Cs3B12H12Cl (R-3m, #166) was studied in r2SCAN, where its wavenumber of the highest-lying longitudinal polar phonon equals 2597 1/cm.
Within r2SCANh, AgNCO (P21/m, #11) (uniaxial strain ε = -3% along [100]) is found to have a theoretical smallest valence-to-conduction band gap at the same k-point of 4.341 eV.
BeCs4As2 (R-3m, #166) was studied in HSE12s, where its theoretical band gap Eg equals 1.4 eV.
Within r2SCAN+U, MnAg3Cl2F6 (C2/m, #12) is found to have a mean Ag Bader volume of 17.9 Å^3, a mean Mn Bader volume of 6.3 Å^3, a mean Cl Bader volume of 24.5 Å^3 and a mean F Bader volume of 13.4 Å^3.
Within r2SCAN+U, NiFeTeO6 (P42nm) is found to have a vibrational free energy at 50 K of 71 meV/atom, a vibrational free energy at 100 K of 70 meV/atom, a vibrational free energy at 200 K of 63 meV/atom, a vibrational free energy at 298 K of 50 meV/atom, a vibrational free energy at 600 K of -28 meV/atom and a vibrational free energy at 1000 K of -185 meV/atom.
Within rVV10, Hf2SnS4Se2 (P3m1) is found to have a minimum optical phonon frequency ω_min at the Γ point (imaginary modes negative) of 18.76 1/cm.
Within PBEsol+DMFT, W(Co)× (next to 4 Al, 4 Co and 4 W) in Al3Co3WTi (P-4m2, #115) (32-atom host supercell) is found to have a largest long-lived d-shell local moment in the paramagnetic state of 0.698 μB and a maximum instantaneous local moment of a d shell of 1.657 μB.
bismuth pyrotitanate (Ima2, #46) was studied in r2SCAN + spin-orbit coupling, where its valence-band spin splitting equals 6 meV, its α (VB spin splitting) equals 0.05 eV Å, its spin-splitting energy ΔE (CB) equals 10 meV and its k-linear conduction-band spin-splitting coefficient equals 0.19 eV Å.